DFT results

Compound; Space group; Theory; Remark; ω_max(Γ) [cm^-1]
Rb4Cu3Br10; I4/mmm; r2SCAN+rVV10; "has imaginary modes; without LO-TO splitting"; 174